Simulation summary

crystal; symmetry; case; functional; core-electron binding energy (CEBE) measured from the Fermi level [eV]
tetragonal Sc₂MgGa₂; P4/mbm, no. 127; Ga 2p3/2 photoelectron line; HSE06; 1112.77